## Eu2ZnN2 in I4/mmm
DFT (r2SCAN) results
unit cell volume: 168.1 Å³
number of formula units Z: 2

## B4AlSb3As2 in Imm2
PET-MAD-S 1.6 (machine-learned potential) results
unit cell volume: 359.8 Å³
number of formula units Z: 2